Computed values

r2SCAN + spin-orbit coupling predicts that the rubidium indium tin chloride RbInSnCl4 (I4mm, No. 107) has a valence-band spin splitting of 0.00 meV and a conduction band spin-splitting energy of 0.00 meV.